## VIrAl2 (P4/mmm)
r2SCAN meta-GGA results
interband contribution to ε2 at 3 eV: 16
interband contribution to ε2 at 5 eV: 7.8